DFT results

When Au1 Ge1 In1 S2 Se2 [#5] (uniaxial strain ∥ [100]: -0.8%) is calculated with mTASK, the calculated smallest direct gap is 1.901 eV.

We ran HSE06+D3(BJ) on N1 O1 Se2 [#2] and found that its calculated smallest direct gap is 2.138 eV.

When Hf1 S10 Ti4 [#164] is calculated with SCAN, the calculated smallest direct gap is 0.647 eV.

We ran PBEsol on Ba2LaNbO6 [C2/m] (+3% uniaxial strain along [010]) and found that its calculated smallest direct gap is 3.220 eV.

We ran PBEsol on Ba2 F2 Te2 Zn1 [#115] and found that its calculated smallest direct gap is 1.511 eV.

When Ga1 In1 S1 Se1 [#8] (biaxial ε_∥ = -2.25%, (001) plane) is calculated with HSE06+D3(BJ), the calculated smallest direct gap is 2.555 eV.

When Cd2SnGeP4 [I-4] is calculated with r2SCAN+rVV10, the calculated smallest direct gap is 1.056 eV.

We ran HISS+SOC on WMo2S5Te [P3m1] and found that its calculated smallest direct gap is 0.777 eV.